First-principles data

Compound  Symmetry  Method  Lowest plasmon excitation energy (polarization-averaged or polarized along the best-conducting direction) [eV]
tetragonal Mg7Pt2Au2  I4/mmm, #139  r2SCAN, for the best-conducting or the mean polarisation  9.08